compound & symmetry & functional & surface energy [J/m²] \\
\hline
tetragonal K2SbOF5(100) surface & P4nc & r2SCAN+rVV10 & 0.2 \\